compound	space group	theory	result	experiment
V<sub>4</sub>O<sub>3</sub>F<sub>9</sub>	P1, triclinic	r2SCAN+U shifted to the HSE06 gap	refractive index at 589 nm in a direction 48° from the a axis 1.71; refractive index at 589 nm in a direction 42° from the a axis 1.97; index of refraction at 589 nm for light polarized 35° from the c-axis 2.38	-
Cs<sub>3</sub>AcBi<sub>2</sub>Se<sub>6</sub>	C2/m, monoclinic	r2SCAN shifted to the HSE06 gap with spin–orbit coupling	RI (λ = 589 nm, ⊥ ab plane) 3.07; refractive index for 589 nm light polarised parallel to the b-axis 3.54; refractive index n<sub>a</sub> at 589 nm 3.56	-
CaTaWO<sub>6</sub>	P4<sub>2</sub>nm, tetragonal	r2SCAN+U shifted to the HSE06 gap	ordinary index n<sub>o</sub> at 589 nm (E ⊥ c) 2.40; refractive index n in the crystallographic c direction at λ = 589 nm 2.21	-
FrAmCl<sub>6</sub>	R-3m, rhombohedral	r2SCAN+rVV10 shifted to the HSE06 gap	ordinary index n<sub>o</sub> at 589 nm (E ⊥ c) 2.46; refractive index n in the crystallographic c direction at λ = 589 nm 2.72	-
Tl<sub>2</sub>FePu<sub>3</sub>O<sub>12</sub>	C2/m, monoclinic	r2SCAN shifted to the HSE06 gap	index of refraction at 589 nm approximately perpendicular to the bc-plane 2.66; index of refraction at 589 nm for light polarized 5° from the c-axis 2.76; refractive index for 589 nm light polarised parallel to the b-axis 3.42	-
Tl<sub>6</sub>Ge<sub>2</sub>O<sub>7</sub>	P-3, trigonal	r2SCAN shifted to the HSE06 gap	ordinary index n<sub>o</sub> at 589 nm (E ⊥ c) 2.23; refractive index n in the crystallographic c direction at λ = 589 nm 2.21	-
C13H14N4O4	P-1	r2SCAN+rVV10 shifted to the HSE06 gap	refractive index for 589 nm light polarised at an angle of 28° to the b-axis 1.53; refractive index at 589 nm in a direction 24° from the a axis 1.95; index of refraction at 589 nm for light polarized 41° from the c-axis 1.99	-
CuAlSe<sub>2</sub> (copper aluminum selenide)	P4<sub>2</sub>/m, tetragonal	r2SCAN+rVV10 shifted to the HSE06 gap	ordinary index n<sub>o</sub> at 589 nm (E ⊥ c) 2.35; refractive index n in the crystallographic c direction at λ = 589 nm 2.42	CuAlSe2 (I-42d): refractive index 2.7797 (at 500 nm, in the basal plane), refractive index 2.4852 (at 1500 nm, along c)